Q: What does r2SCAN give for amorphous Co87Zr13 (remark: a learned potential made the glass)?
A: The density is 8.505 g/cm³ and the formation energy is -0.005 eV/atom.

Task: estimate the r2SCAN result for Hf2Pd3Au4 in C2/m (+2.4% uniaxial strain along [010]).
Answer: lattice constant a 9.272 Å, lattice constant b 4.093 Å, lattice constant c 8.632 Å, density 15.90 g/cm³, mean distance to the nearest neighbour 2.810 Å and shortest distance from Pd to its first shell of neighbours 2.771 Å

Q: What does the study of a defect (r2SCAN, against HSE06's band edges) give for Mg on In's site in ZnIn2TiN4 in Pmn21?
A: The defect's formation energy in mid-gap, under the growth that favours it is 1.24 eV.

Q: What does r2SCAN give for Er3Tb2Si4 in P21/c, No. 14?
A: The mean energy of a set of vacancies is 1.57 eV.

Task: estimate the r2SCAN+rVV10 result for amorphous P13S63Se24 (remark: a learned potential made the glass).
Answer: density 2.57 g/cm³

Q: What does r2SCAN give for W4VTa4Ti in R-3m, No. 166?
A: The shear modulus is 58 GPa and the Young's modulus is 160 GPa.

Task: estimate the PBE0 result for a bromine atom occupying a chlorine lattice site (site 2 of 2) in InKCl3 in R3, No. 146 (doped with 8.33% bromine).
Answer: computed widest gap near the Fermi level 3.877 eV and computed gap between filled and empty levels 3.877 eV

Task: estimate the HSE06 result for the lithium-vacancy pair (Li_i–V_Ga) in gallium(III) arsenide (GaAs) (remark: the atom fills the vacancy).
Answer: net spin moment (charge -2) 0 μB

Q: What does r2SCAN give for FePt2Ga in I4/mmm (+2% uniaxial strain along [001])?
A: The net moment is 0.87 μB/atom.

Task: estimate the r2SCAN with HSE06 band edges result for an arsenic vacancy in chalcopyrite BeSiAs2 in I-42d, No. 122.
Answer: zero phonon line (electron capture at charge +1) 1.02 eV, relaxation energy (electron capture at charge +1) 0.22 eV, mean phonon energy (electron capture at charge +1) 33 meV, lower bound on the Huang Rhys factor (electron capture at charge +1) 6.9, classical barrier to nonradiative capture (electron capture at charge +1) 0.71 eV and emission peak if radiative (electron capture at charge +1) 0.80 eV

Q: What does r2SCAN+rVV10 with HSE06 band edges give for the GaN(10−10)–Cd(0001) interface?
A: The electron barrier is 1.22 eV.

Task: estimate the HSE06 result for the (010) surface of Ba3Al10GeO20 in C2/m (ending in 2 O over 2 Al, from the bulk band edges).
Answer: surface ionization energy 8.14 eV

Q: What does r2SCAN give for SnHfSe2Te2 in P-3m1, No. 164 (uniaxial [0001] strain of -1.2%)?
A: The computed band gap is 0.00 eV.

Q: What does r2SCAN+rVV10 give for CaRe3(OH)3S4·3H2O in P-3, No. 147?
A: The shear modulus is 17.0 GPa, the Young's modulus is 45.0 GPa, the Poisson ratio is 0.33, the density is 5.02 g/cm³, the hydrostatic bulk modulus is 42.1 GPa and the universal anisotropy index is 2.3.

Q: What does r2SCAN+rVV10 give for CoTiW2S6 in Cmcm?
A: The energy of formation is -0.89 eV/atom.

Q: What does TASK give for HgCdBeSe3 in Cm, No. 8?
A: The hole mass (harmonic mean over directions) is 0.343 m_e.